1. Gd7Cu16ZnO32 (P1): r2SCAN+U (remark: the magnetic order is undecided) magnetic moment per formula unit 8.00 μB
2. EuCd2P2 (P-3m1): vdW-DF-cx magnetic moment per formula unit 6.99 μB